{"compound": "triclinic Ag4Au7Zn", "space_group": "P-1", "method": "DFT (r2SCAN)", "E_hull [meV/atom]": 66, "cohesive energy [eV atom⁻¹]": 3.11, "DOS(EF) [per eV per atom]": 0.27, "bare Sommerfeld coefficient [mJ/(mol K²)]": 7.6, "calculated density [g cm⁻³]": 14.54, "spin-orbit-corrected formation energy per atom [eV atom⁻¹]": -0.035}
{"compound": "tetragonal Rb2AgCuCl6", "space_group": "I4/mmm", "method": "r2SCAN+rVV10", "E_hull [meV/atom]": 0.0, "cohesive energy [eV atom⁻¹]": 3.09, "DOS(EF) [per eV per atom]": 0.18, "bare Sommerfeld coefficient [mJ/(mol K²)]": 4.3, "calculated density [g cm⁻³]": 3.78}
{"compound": "Ni2In in which gold replaces 5 of 16 nickel atoms", "method": "DFT (r2SCAN)", "volumetric change from elements to compound [%]": -13.2, "ΔHf [eV/atom]": -0.0886, "energy above the convex hull of competing phases [eV/atom]": 0.073}
{"compound": "monoclinic MnGeSe4", "space_group": "P2/m", "method": "r2SCAN+rVV10", "E_hull [meV/atom]": 67, "cohesive energy [eV atom⁻¹]": 3.48, "DOS(EF) [per eV per atom]": 0.24, "bare Sommerfeld coefficient [mJ/(mol K²)]": 3.36, "calculated density [g cm⁻³]": 5.55}
{"compound": "rhombohedral ZnTa2O6", "space_group": "R3", "method": "r2SCAN, harmonic", "upper edge divided by lower edge of the lowest-frequency gap in the r2SCAN phonon spectrum (set to 1 without a gap)": 1.03, "r2SCAN-calculated energy of zero-point motion [meV/atom]": 66.0, "r2SCAN vibrational entropy at 298 K [J/(mol K)]": 185.4}
{"compound": "cubic Y3Al5S12", "space_group": "Ia-3d", "method": "DFT (r2SCAN)", "S_vib(50 K) [J/(mol K)]": 30, "S_vib(100 K) [J/(mol K)]": 130, "S_vib(200 K) [J/(mol K)]": 340, "S_vib(298 K) [J/(mol K)]": 502, "S_vib(600 K) [J/(mol K)]": 826, "S_vib(1000 K) [J/(mol K)]": 1074}
{"compound": "tetragonal CaPd2As2", "space_group": "I4/mmm", "method": "DFT (r2SCAN)", "S_vib(50 K) [J/(mol K)]": 32.0, "S_vib(100 K) [J/(mol K)]": 82.5, "S_vib(200 K) [J/(mol K)]": 155.5, "S_vib(298 K) [J/(mol K)]": 202.5, "S_vib(600 K) [J/(mol K)]": 288.0, "S_vib(1000 K) [J/(mol K)]": 351.5}
{"compound": "orthorhombic SmYCo", "space_group": "Immm", "system": "-1% (100) biaxial strain", "method": "PBEsol+DMFT", "Sommerfeld parameter γ [mJ/(mol K²)]": 10.311}
{"compound": "rhombohedral VTe2", "space_group": "R3m", "method": "PBEsol+DMFT", "Sommerfeld parameter γ [mJ/(mol K²)]": 19.866}
{"compound": "orthorhombic Sr3Mg3Zn8", "space_group": "Immm", "method": "DFT (r2SCAN)", "E_hull [meV/atom]": 11, "cohesive energy [eV atom⁻¹]": 1.79, "DOS(EF) [per eV per atom]": 0.43, "bare Sommerfeld coefficient [mJ/(mol K²)]": 14.3, "calculated density [g cm⁻³]": 4.66}
{"compound": "monoclinic Tl2Mn2NpSe4", "space_group": "C2/m", "method": "r2SCAN+rVV10", "E_hull [meV/atom]": 69, "cohesive energy [eV atom⁻¹]": 3.99, "DOS(EF) [per eV per atom]": 0.19, "bare Sommerfeld coefficient [mJ/(mol K²)]": 4.14, "calculated density [g cm⁻³]": 7.54, "spin-orbit-corrected formation energy per atom [eV atom⁻¹]": -0.887}
{"compound": "IrCo3Ni4Ge4", "space_group": "P3m1", "method": "PBEsol+DMFT", "Sommerfeld parameter γ [mJ/(mol K²)]": 33.38}